First-principles data

L10 NiCu | r2SCAN | unit cell volume (Z = 1) 21.72 Å³ | volume per atom 10.86 Å³
K2Ag2ZrS4 [C222] | PBEsol | volume of the unit cell 457.6 Å³ | number of atoms in the cell 18 | volume per atom 25.42 Å³
NaBiZr2O6 [Imm2, no. 44] | r2SCAN | cell volume 269.0 Å³ | number of formula units Z 2 | volume per atom 13.45 Å³
LaMg3Pt [P21/m, no. 11] | r2SCAN | unit-cell volume (Z = 2) 237.8 Å³ | volume per atom 23.78 Å³
MgZnV2O6 [Amm2, no. 38] | TM | cell volume V 281.7 Å³ | number of formula units Z 2
cubic CsHgCl3 | PBE+D3(BJ) | unit cell volume (Z = 1) 151.5 Å³
BaCaTiSe4 [P4/nbm, no. 125] | r²SCAN+SOC | cell volume (Z = 2) 490.7 Å³ | volume per atom 35.05 Å³
CuPt-ordered InGaP2 [R3m] | r2SCAN | cell volume (hexagonal axes) 275.8 Å³ | number of formula units Z 3 | volume per atom 22.98 Å³
TiSi [Cmmm] | r2SCAN | volume of the unit cell 57.49 Å³ | number of formula units Z 2 | volume per atom 14.37 Å³
Ti3CoAl8 [C2/m] | PBE | unit-cell volume 363.1 Å³ | number of atoms in the cell 24
MgHf4N5 [I4/m, no. 87] | r2SCAN | cell volume 226.8 Å³ | number of atoms in the cell 20
YMgS2 [R-3m, no. 166] | r²SCAN+rVV10 | conventional cell volume (hexagonal axes) 231.2 Å³ | number of atoms in the cell 12